1. W9Re (P4/mmm), partner: MgO(001): r2SCAN+rVV10 work of adhesion Wad on MgO(001) (r2SCAN+rVV10) 2.87 J/m^2